DFT results

crystal; symmetry; system; theory; result
Zn4Ni3; P63/m; -; DFT (r2SCAN); "450 nm reflectance 44 %; 550 nm reflectance 54 %; 633 nm reflectance 62 %; 650 nm reflectance 63 %"
BiYOS2; P4/nmm; -; r2SCAN+rVV10; "2p orbital population per O atom (occupied states) 4.9; band center ε_2p − E_VBM of occupied O states -2.81 eV; 3p orbital population per S atom (occupied states) 4.7; band center ε_3p − E_VBM of occupied S states -2.36 eV"
γ-dicalcium germanate; -; O 1s core level; hybrid DFT (HSE06); binding energy relative to the valence band maximum 526.53 eV
Ta2NbV2N5; P3m1; -; DFT (r2SCAN); cell volume per atom 10.0 A^3/atom